## Ca1 S4 Y2 in Pnma, Zr_Y defect, site 4c at 0.35 0.25 0.3
r2SCAN with HSE06 band edges results
remark: further charges may be stable
ZPL energy for hole capture by the 0 charge state: 2.10 eV
lattice relaxation energy for hole capture by the 0 charge state: 0.39 eV
average phonon energy for hole capture in charge state 0: 35 meV
lower limit of the Huang-Rhys parameter for hole capture at q = 0: 11.1
classical activation energy for non-radiative capture of a hole by the defect with charge 0: 1.90 eV
PL peak position for radiative hole capture by the 0 charge state: 1.71 eV